First-principles data

Formula, Space group, System, Method, Result
silicon carbide, P3m1, -3% uniaxial strain along [11-20], PET-OMAD-S (machine-learned potential), "energy relative to the unstrained cell 13.39 meV/atom; uniaxial stress, positive in tension -14.03 GPa"
V2NbTaPbO11, R3m, "+2% biaxial strain in the (0001) plane, other dimensions held", r2SCAN, "energy relative to the unstrained cell 7.898 meV/atom; mean in-plane stress, positive in tension 4.371 GPa"
Ni5Ti, Cmmm, "+1.5% biaxial strain in the (001) plane, other dimensions held", SevenNet-l3i5 (machine-learned potential), "energy relative to the unstrained cell 5.964 meV/atom; mean in-plane stress, positive in tension 5.413 GPa"
MnGaGe, P4/nmm, -1% biaxial strain in the (001) plane, SevenNet-l3i5 (machine-learned potential), "energy relative to the unstrained cell 1.401 meV/atom; mean in-plane stress, positive in tension -1.507 GPa"
hexagonal boron nitride, -, -4.5% biaxial strain in the (0001) plane, LDA, "energy relative to the unstrained cell 145.5 meV/atom; mean in-plane stress, positive in tension -65.79 GPa"
MgZn2O3, I4/mmm, +0.75% biaxial strain in the (001) plane, rigid-ion Morse (force field), "energy relative to the unstrained cell 1.057 meV/atom; mean in-plane stress, positive in tension 2.406 GPa"
fluorite calcium fluoride, -, -1.5% uniaxial strain along [110], r2SCAN, "energy relative to the unstrained cell 0.991 meV/atom; uniaxial stress, positive in tension -1.577 GPa"
Cd2SSe, R3m, "+3% biaxial strain in the (0001) plane, other dimensions held", Stillinger-Weber (force field), "energy relative to the unstrained cell 19.90 meV/atom; mean in-plane stress, positive in tension 3.839 GPa"
silicon, Ia-3, +0.5% biaxial strain in the (111) plane, LAK, "energy relative to the unstrained cell 0.587 meV/atom; mean in-plane stress, positive in tension 1.055 GPa"
GeSi3, Pmmn, -1.5% biaxial strain in the (001) plane, PBEsol, "energy relative to the unstrained cell 4.785 meV/atom; mean in-plane stress, positive in tension -2.522 GPa"
Ag2KSbSe4, I-42m, -1% biaxial strain in the (100) plane, r2SCAN, "energy relative to the unstrained cell -4.534 meV/atom; mean in-plane stress, positive in tension 0.360 GPa"
BiSrBS4, C2/m, -1.2% biaxial strain in the (100) plane, PBEsol, "energy relative to the unstrained cell 1.934 meV/atom; mean in-plane stress, positive in tension -1.206 GPa"